C8H6BrCl3O (P-1, #2) / r2SCAN+rVV10 / nearest-neighbour bond length d(C–H): 1.08 angstrom / nearest-neighbour bond length d(C–O): 1.36 angstrom / shortest C–C bond length: 1.39 angstrom / nearest-neighbour bond length d(C–Cl): 1.72 angstrom / nearest-neighbour bond length d(C–Br): 1.96 angstrom
Fe6Al2B (Fm-3m, #225) / r²SCAN / nearest-neighbour bond length d(Fe–B): 1.99 angstrom / nearest-neighbour bond length d(Fe–Al): 2.66 angstrom
Na2SrBiH (P4/mmm, #123) / r2SCAN+rVV10 / nearest-neighbour bond length d(Na–H): 2.42 angstrom / nearest-neighbour bond length d(Sr–H): 2.60 angstrom / nearest-neighbour bond length d(Sr–Bi): 3.43 angstrom
VCrMnSi (F-43m) / r²SCAN / nearest-neighbour bond length d(Cr–Si): 2.48 angstrom / nearest-neighbour bond length d(V–Cr): 2.48 angstrom / nearest-neighbour bond length d(V–Mn): 2.48 angstrom
Sr2PtCu3 (Pmm2) / r²SCAN / shortest Cu–Cu bond length: 2.41 angstrom / nearest-neighbour bond length d(Pt–Cu): 2.49 angstrom / nearest-neighbour bond length d(Sr–Cu): 3.20 angstrom / nearest-neighbour bond length d(Sr–Pt): 3.20 angstrom
ScZnGa (P63mc, #186) / r²SCAN / nearest-neighbour bond length d(Zn–Ga): 2.52 angstrom / nearest-neighbour bond length d(Sc–Zn): 2.81 angstrom
Sr4Al6O12Te (I-43m, #217) / r²SCAN / nearest-neighbour bond length d(Al–O): 1.74 angstrom / nearest-neighbour bond length d(Sr–O): 2.51 angstrom / nearest-neighbour bond length d(Sr–Te): 3.38 angstrom
La3CuO (Cmcm) / r²SCAN / nearest-neighbour bond length d(La–O): 2.60 angstrom / nearest-neighbour bond length d(La–Cu): 3.05 angstrom